DFT results

* m-zirconia, Cl substituting for O neighboring Sc substituting for Zr: DFT-r2SCAN (remark: the host may rearrange around Cl_O–Sc_Zr(+4)) metastable (4+/3+) CTL above the VBM -0.42 eV